Calculated properties

Calculations on AgMn4Se8 (space group F-43m) with r²SCAN yield a total spin moment of 13.0 μB per formula unit.
Calculations on Br2Pd (space group P2_1/c) with rev-vdW-DF2 yield a total spin moment per formula unit of 0.00 μB.